Calculated properties

* Cs3La2ScSe6 in C2/m: r2SCAN+rVV10 unit cell volume (24 atoms) 800.9 Å³
* TbAg(C2O4)(SO4)·H2O in C2/m: r2SCAN+rVV10 cell volume V 752.6 Å³, number of atoms in the cell 64, volume per atom 11.76 Å³
* WReS3Se in P3m1: PBE+D3(BJ) conventional cell volume (Z = 2) 213.6 Å³, volume per atom 17.80 Å³
* MoWAl4 in Cmmm: rev-vdW-DF2 cell volume 185.4 Å³, number of formula units Z 2
* BaCuO2(O2) in P-1: r2SCAN+U unit cell volume (12 atoms) 179.8 Å³
* Ga4PbBi5 in R3m: DFT-r2SCAN conventional cell volume (hexagonal axes) 2012 Å³, number of formula units Z 6
* Y4Po3Te in Pm-3m: optB88-vdW unit cell volume (8 atoms) 248.9 Å³
* In5SnSb3Te in P1: r2SCAN+rVV10 unit-cell volume 351.5 Å³, number of atoms in the cell 10, volume per atom 35.15 Å³
* Ge2SbBiSe5 in P3m1: rev-vdW-DF2 unit-cell volume (9 atoms) 230.4 Å³
* Ir6Zn3ZrAl2 in Immm: DFT-HSE06 conventional cell volume 338.8 Å³, number of formula units Z 2
* KLiO in P4/nmm: DFT-r2SCAN cell volume (6 atoms) 77.64 Å³
* BaSrHf2O6 in Cmmm: DFT-r2SCAN volume of the conventional unit cell 284.4 Å³, number of formula units Z 2, volume per atom 14.22 Å³
* Bi2Sb4SeTe8 in C2/m: r2SCAN+D3(BJ) volume of the conventional unit cell 986.9 Å³, number of atoms in the cell 30
* Ca2Ni12P7 in P-6: DFT-r2SCAN cell volume (21 atoms) 256.4 Å³
* Pt: PET-OMAD-S (machine-learned potential) volume of the conventional unit cell 59.99 Å³, number of atoms in the cell 4, volume per atom 15.00 Å³
* MgMo2Si2 in P4/mbm: optB88-vdW volume of the unit cell 149.1 Å³, number of formula units Z 2, volume per atom 14.91 Å³
* marcasite-type FeP2: DFT-PBE unit cell volume (6 atoms) 76.13 Å³, volume per atom 12.69 Å³
* Nb6GaCo in Pm-3: DFT-PBEsol cell volume (Z = 1) 129.9 Å³
* K13Sc24S40 in Cm: r2SCAN+rVV10 volume of the unit cell (154 atoms) 3336 Å³, volume per atom 21.66 Å³
* Mg3BIn in Pm-3m: DFT-PBE volume of the unit cell (Z = 1) 100.4 Å³, volume per atom 20.07 Å³
* ZrMoN2 in P-6m2: DFT-r2SCAN volume of the conventional unit cell (4 atoms) 43.92 Å³, volume per atom 10.98 Å³
* AuAl in P21/m: PET-OMAD-S (machine-learned potential) unit cell volume (8 atoms) 136.0 Å³
* Al4P2AsSb in P3m1: DFT (LDA) cell volume V (8 atoms) 182.4 Å³
* Li2YIn in Fm-3m: DFT-r2SCAN volume of the unit cell (Z = 4) 320.2 Å³, volume per atom 20.01 Å³
* Au2P3 in C2/m: DFT-PBEsol unit cell volume (Z = 4) 375.2 Å³
* B3P2As in Cm: DFT-r2SCAN unit cell volume (24 atoms) 295.0 Å³, volume per atom 12.29 Å³
* AlSc3O6 in R3: DFT-PBEsol cell volume V (hexagonal axes, 30 atoms) 320.8 Å³
* RhCu2 in I4/mmm: DFT-PBE unit cell volume (6 atoms) 76.88 Å³, volume per atom 12.81 Å³
* SrCaO2 in P4/mmm: DFT-r2SCAN volume of the conventional unit cell (4 atoms) 62.36 Å³
* pyrargyrite Ag3SbS3 in R3c: HSE06+D3 unit cell volume (hexagonal axes) 883.7 Å³, number of formula units Z 6
* Na3Co2AlO6 in P-3m1: DFT-r2SCAN unit-cell volume (12 atoms) 111.8 Å³, volume per atom 9.320 Å³
* Ba2In2O5 in Ima2: DFT-r2SCAN volume of the unit cell 614.9 Å³, number of atoms in the cell 36